First-principles data

r2SCAN+rVV10 predicts that monoclinic PtSrSb2 (P2_1/m) has a Re ε_r at 633 nm wavelength of 0.45 and an imaginary permittivity ε″ at 633 nm of 12.

DFT-r2SCAN predicts that monoclinic Pt5PdY4 (C2/m) has a Re ε_r at 633 nm wavelength of 2.0 and an imaginary permittivity ε″ at 633 nm of 17.

DFT-r2SCAN predicts that rhombohedral Al2Au2Mg2Ca (R-3m) has a Re ε_r at 633 nm wavelength of -6.1 and an imaginary permittivity ε″ at 633 nm of 6.8.

DFT-r2SCAN predicts that BaHf3N4 (P63/mmc) has a Re ε_r at 633 nm wavelength of -4.0 and an imaginary permittivity ε″ at 633 nm of 2.0.